First-principles data

| compound | symmetry | functional | remark | magnetic moment [μB per formula unit] |
|---|---|---|---|---|
| MgFe2O4 | Imma | PBE+D3 | D3 may have made this false | 0.08 |
| TlAuS2 | #12 | DFT (r2SCAN) | - | 0.00 |
| Gd6RuCl10 | #2 | r2SCAN+rVV10 | - | 0.00 |
| Sr3CuFe2O6 | #123 | DFT-PBEsol | another spin order may be lower | 5.95 |
| RbNbPdAs2 | I-4m2 | DFT (r2SCAN) | - | 0.00 |
| KAg2NbSe4 | Ama2 | r2SCAN+rVV10 | - | 0.00 |
| Ba2NiGe2P5 | C2/m | DFT (r2SCAN) | - | 0.00 |
| SrOsF6 | R-3 | DFT-PBEsol | another spin order may be lower | 2.0 |
| ScAu2In | Fm-3m | DFT (r2SCAN) | - | 0.00 |
| alpha2-Ti3Ga | - | DFT (r2SCAN) | - | 0.00 |
| CaHf5Pd | #129 | DFT (r2SCAN) | - | 0.00 |
| CsFe2Br8 | #12 | r2SCAN+U+rVV10 | - | 0.00 |
| BiHg2BeF7 | #9 | hybrid DFT (HSE06) | - | 0.00 |
| La2MnTiO6 | #14 | r2SCAN+U | - | 0.00 |
| Sr2GaSbO6 | I4/m | DFT (r2SCAN) | - | 0.00 |
| cubic LaH2 | - | LAK | - | 0.11 |